Calculations on tetragonal BaAmVO₄ (No. 107) with r²SCAN+U yield a distance to the convex hull of 55 meV atom⁻¹, a N(EF) of 0.63 per eV per atom, a Sommerfeld constant without mass enhancement of 10.50 mJ/(mol K²), a density of 8.46 g cm⁻³ and a DFT+SOC formation energy of -2.936 eV/atom.

Calculations on tetragonal BaAg₂O₂ (No. 141) with r2SCAN meta-GGA yield a vib. entropy (50 K) of 33.5 J/(mol K), a vib. entropy (100 K) of 79.0 J/(mol K), a vib. entropy (200 K) of 141.5 J/(mol K), a vib. entropy (298 K) of 184.0 J/(mol K), a vib. entropy (600 K) of 266.0 J/(mol K) and a vib. entropy (1000 K) of 328.5 J/(mol K).

With r2SCAN meta-GGA, we obtain for tetragonal CaMg₃₀AlO₃₂ (No. 123) a distance to the convex hull of 57 meV atom⁻¹, a cohesive energy (E_coh) of 5.23 eV/atom, a N(EF) of 0.03 per eV per atom, a Sommerfeld constant without mass enhancement of 3.8 mJ/(mol K²) and a density of 3.56 g cm⁻³.

Calculations on orthorhombic CaNi₂Al₁₀ (No. 63) with r2SCAN meta-GGA yield a distance to the convex hull of 32 meV atom⁻¹, a cohesive energy (E_coh) of 3.95 eV/atom, a N(EF) of 0.40 per eV per atom, a Sommerfeld constant without mass enhancement of 12.2 mJ/(mol K²) and a density of 3.48 g cm⁻³.

Calculations on Rh8Co (I4/mmm) (at 4 GPa) with PBEsol+DMFT yield a Sommerfeld constant of 42.219 mJ/(mol K²).

Calculations on monoclinic Sr₂HfIrO₆ (No. 12) with r2SCAN meta-GGA yield a distance to the convex hull of 5 meV atom⁻¹, a cohesive energy (E_coh) of 6.16 eV/atom, a N(EF) of 0.35 per eV per atom, a Sommerfeld constant without mass enhancement of 8.3 mJ/(mol K²), a density of 8.24 g cm⁻³ and a DFT+SOC formation energy of -2.762 eV/atom.

With PBEsol+DMFT, we obtain for ScNb2Mn3 (P4/mmm) (at 2 GPa) (remark: doubtful: the result may owe much to the strain of another method's geometry) a Sommerfeld constant of 29.154 mJ/(mol K²).

With r2SCAN meta-GGA, we obtain for orthorhombic BaPt₃GaSi (No. 63) a distance to the convex hull of 77 meV atom⁻¹, a cohesive energy (E_coh) of 5.28 eV/atom, a N(EF) of 0.30 per eV per atom, a Sommerfeld constant without mass enhancement of 4.20 mJ/(mol K²), a density of 10.26 g cm⁻³ and a DFT+SOC formation energy of -0.805 eV/atom.

Calculations on the (010) surface plane of orthorhombic VWAsP (No. 31) (5.7 Å film) with PBEsol+DMFT yield a Sommerfeld constant of 9.604 mJ/(mol K²).

Calculations on non-crystalline Co₀.₇₅Hf₀.₁₉Ga₀.₀₆ with r2SCAN meta-GGA (remark: a learned potential made the glass) yield a vibrational entropy at 300 K of 3.93 k_B per atom and a zero-point energy per atom of 32.5 meV atom⁻¹.

Calculations on SmCoSi2 (Cmcm) with a learned potential, harmonic, at constant volume, without any electrons' part, on a structure that the potential relaxed and DFT didn't yield a lattice specific heat Cv at 298 K (harmonic phonons, ML potential) of 89.6 J/(mol K).

With r2SCAN meta-GGA, we obtain for tetragonal Sc₅MgCu₄ (No. 123) a distance to the convex hull of 4 meV atom⁻¹, a cohesive energy (E_coh) of 3.97 eV/atom, a N(EF) of 0.65 per eV per atom, a Sommerfeld constant without mass enhancement of 15.4 mJ/(mol K²) and a density of 4.57 g cm⁻³.